According to DFT-r2SCAN, orthorhombic MgHf2Pt3 (space group Imma, #74) has an interband ε2 (3 eV) of 6.2 and an interband ε2 (5 eV) of 14.

According to r²SCAN with spin–orbit coupling, n-type conduction in monoclinic Ca2MgMoO6 (space group P2_1/c, #14) has a highest power factor over relaxation time (300 K) of 16 ×10¹⁰ W/(m K² s), a highest power factor over relaxation time (600 K) of 29 ×10¹⁰ W/(m K² s) and a highest power factor over relaxation time (900 K) of 31 ×10¹⁰ W/(m K² s).